First-principles data

## CsK2Ag3C6 in No. 12
GW (G₀W₀@HSE06) results
calculated minimum direct energy gap: 4.966 eV